Simulation summary

[PBE+D3(BJ)] PtPdSe4 in P2/m: unit cell volume = 117.3 Å³, number of formula units Z = 1